Computed values

formula  space group  theory  remark  result
CuRb$_{2}$TaTe$_{4}$  #70  r2SCAN+rVV10  -  magnetic moment 0.00 μB per formula unit
Ba$_{2}$MoO$_{6}$Zn  #225  r2SCAN  -  net magnetisation 0.00 μB per formula unit
FePt  #166  PBE  -  magnetic moment 3.17 μB/formula unit
Na3Li5Fe4O12  C2  r2SCAN+U  the magnetic order is undecided  magnetic moment 4.00 μB per formula unit
MnSi2Bi  Cmcm  r2SCAN+rVV10  -  net moment m per formula unit 0.00 μ_B
Sc4SiS3  I4/mmm  r2SCAN  -  total spin moment per formula unit 0.00 μB
IrMoO$_{6}$  #14  r2SCAN  -  total magnetic moment per formula unit 0.00 μB
Bi$_{2}$CrCuO$_{6}$  #12  PBEsol  another spin order may be lower  net magnetisation 1.00 μB per formula unit
Cu2Ti2O5  C2/m  r2SCAN  -  net moment 0.00 μB/formula unit
AgLa$_{2}$O$_{4}$  #139  r2SCAN  -  magnetic moment 0.00 μB/formula unit
LiPdTe$_{4}$Zr  #156  r2SCAN+rVV10  -  magnetic moment 0.00 μB/formula unit
Fe3NiC  Pm-3m  r2SCAN  another spin order may be lower  net magnetic moment 8.38 μB per formula unit
Cu$_{2}$MgS$_{4}$Si  #82  HSE06  -  total spin moment 0.00 μB per formula unit
As$_{3}$B$_{21}$BeSi$_{3}$  #1  r2SCAN+rVV10  -  total magnetic moment 0.00 μB/formula unit
Co$_{3}$Ni$_{4}$Sn$_{4}$  #156  LDA  -  total spin moment 0.01 μB per formula unit
BrIIn$_{2}$  #38  r2SCAN+rVV10  -  net moment per formula unit 0.00 μB
Cu$_{4}$Ga$_{2}$MgMn  #123  r2SCAN  -  net moment 4.05 μB/formula unit
Ni3CoMn4Te4  P-43m  PBE  -  magnetic moment 19.00 μB/formula unit
AgMnSe2  P-3m1  optB88-vdW  -  net magnetisation 4.0 μB per formula unit
Al$_{3}$TiY$_{2}$  #166  PBEsol  -  net moment m per formula unit 0.00 μ_B
Al$_{3}$O$_{6}$Ti  #146  vdW-DF-cx  another spin order may be lower  net magnetisation 1.0 μB per formula unit
rhombohedral chromic bromide  -  PBE  -  net moment per formula unit 3.0 μB
lead samarium zirconium oxide PbSm₂ZrO₇  P4₁22  r2SCAN  4f moments left out  magnetic moment 0.00 μB/formula unit
HeCs2SiF6  P-3m1  r2SCAN0  -  net moment per formula unit 0.00 μB